Calculated properties

HgGaSCl (space group P3m1) by r2SCAN+rVV10 shifted to the HSE06 gap → long-wavelength index of refraction 2.44, high-frequency dielectric constant ε_∞ 5.95, real refractive index (589 nm) 2.79, optical anisotropy Δn in the long-wavelength limit 0.172, birefringence at a wavelength of 589 nm 0.342, direct absorption edge (α = 1 μm⁻¹) 2.26 eV
monoclinic PbBeSiO4 (space group Cm, #8) by r2SCAN shifted to the HSE06 gap → long-wavelength index of refraction 1.87, high-frequency dielectric constant ε_∞ 3.51, real refractive index (589 nm) 1.91, optical anisotropy Δn in the long-wavelength limit 0.030, birefringence at a wavelength of 589 nm 0.036, V-number 35
tetragonal CaAgAsO4 (space group I-4, #82) by r2SCAN shifted to the HSE06 gap → long-wavelength index of refraction 1.67, high-frequency dielectric constant ε_∞ 2.78, real refractive index (589 nm) 1.69, optical anisotropy Δn in the long-wavelength limit 0.023, birefringence at a wavelength of 589 nm 0.023, V-number 39
orthorhombic KTlCu2Cl4 (space group I222, #23) by r2SCAN+rVV10 shifted to the HSE06 gap → long-wavelength index of refraction 1.91, high-frequency dielectric constant ε_∞ 3.66, real refractive index (589 nm) 1.97, optical anisotropy Δn in the long-wavelength limit 0.012, birefringence at a wavelength of 589 nm 0.015, V-number 21
orthorhombic Ag2ZnScF7 (space group Imm2, #44) by r2SCAN shifted to the HSE06 gap → long-wavelength index of refraction 1.58, high-frequency dielectric constant ε_∞ 2.48, real refractive index (589 nm) 1.59, optical anisotropy Δn in the long-wavelength limit 0.010, birefringence at a wavelength of 589 nm 0.010, V-number 60
Ba3V2S8 (space group R-3m) by r2SCAN+rVV10 shifted to the HSE06 gap → long-wavelength index of refraction 2.60, high-frequency dielectric constant ε_∞ 6.76, real refractive index (589 nm) 3.03, optical anisotropy Δn in the long-wavelength limit 0.042, birefringence at a wavelength of 589 nm 0.139, direct absorption edge (α = 1 μm⁻¹) 2.37 eV
monoclinic K2Ag2CaCl6 (space group C2/m, #12) by r2SCAN+rVV10 shifted to the HSE06 gap → long-wavelength index of refraction 1.70, high-frequency dielectric constant ε_∞ 2.89, real refractive index (589 nm) 1.73, optical anisotropy Δn in the long-wavelength limit 0.058, birefringence at a wavelength of 589 nm 0.062, V-number 37
tetragonal CuHg2AlS4 (space group I-4, #82) by r2SCAN shifted to the HSE06 gap → long-wavelength index of refraction 2.68, high-frequency dielectric constant ε_∞ 7.16, real refractive index (589 nm) 2.85, optical anisotropy Δn in the long-wavelength limit 0.100, birefringence at a wavelength of 589 nm 0.088, direct absorption edge (α = 1 μm⁻¹) 1.36 eV
BiNi2ScO6 (space group R3) by r2SCAN+U shifted to the HSE06 gap → long-wavelength index of refraction 2.24, high-frequency dielectric constant ε_∞ 5.02, real refractive index (589 nm) 2.37, optical anisotropy Δn in the long-wavelength limit 0.069, birefringence at a wavelength of 589 nm 0.088, direct absorption edge (α = 1 μm⁻¹) 2.70 eV
monoclinic PbMgMn2Cl8 (space group P2/m, #10) by r2SCAN+U+rVV10 shifted to the HSE06 gap → long-wavelength index of refraction 1.89, high-frequency dielectric constant ε_∞ 3.57, real refractive index (589 nm) 1.93, optical anisotropy Δn in the long-wavelength limit 0.043, birefringence at a wavelength of 589 nm 0.046, V-number 30
triclinic C24H22Cu2I2N4 (space group P-1, #2) by r2SCAN+rVV10 shifted to the HSE06 gap → long-wavelength index of refraction 1.87, high-frequency dielectric constant ε_∞ 3.50, real refractive index (589 nm) 1.92, optical anisotropy Δn in the long-wavelength limit 0.262, birefringence at a wavelength of 589 nm 0.294, V-number 23
cubic Pb2NdAl3O8 (space group Pn-3m, #224) by r2SCAN shifted to the HSE06 gap (remark: 4f levels left out) → long-wavelength index of refraction 1.89, high-frequency dielectric constant ε_∞ 3.59, real refractive index (589 nm) 1.94, V-number 28, direct absorption edge (α = 1 μm⁻¹) 4.45 eV, computed excess of the optical onset over the energy gap 0.38 eV
monoclinic CsRe3Se4Br2 (space group P21/c, #14) by r2SCAN+rVV10 shifted to the HSE06 gap → long-wavelength index of refraction 2.71, high-frequency dielectric constant ε_∞ 7.36, real refractive index (589 nm) 3.02, optical anisotropy Δn in the long-wavelength limit 0.160, birefringence at a wavelength of 589 nm 0.311, direct absorption edge (α = 1 μm⁻¹) 2.41 eV
monoclinic AgSeCl4 (space group C2/c, #15) by r2SCAN+rVV10 shifted to the HSE06 gap → long-wavelength index of refraction 2.95, high-frequency dielectric constant ε_∞ 8.73, optical anisotropy Δn in the long-wavelength limit 1.145, birefringence at a wavelength of 589 nm 1.688, direct absorption edge (α = 1 μm⁻¹) 1.24 eV, computed excess of the optical onset over the energy gap 0.29 eV
tetragonal KTlRuF6 (space group I-4m2, #119) by r2SCAN shifted to the HSE06 gap → long-wavelength index of refraction 1.65, high-frequency dielectric constant ε_∞ 2.73, real refractive index (589 nm) 1.68, optical anisotropy Δn in the long-wavelength limit 0.027, birefringence at a wavelength of 589 nm 0.027, direct absorption edge (α = 1 μm⁻¹) 2.59 eV
Tl2Ag2TeS4 (space group C2/m) by r2SCAN shifted to the HSE06 gap → long-wavelength index of refraction 3.59, high-frequency dielectric constant ε_∞ 12.9, real refractive index (589 nm) 4.67, optical anisotropy Δn in the long-wavelength limit 0.406, birefringence at a wavelength of 589 nm 1.254, direct absorption edge (α = 1 μm⁻¹) 1.08 eV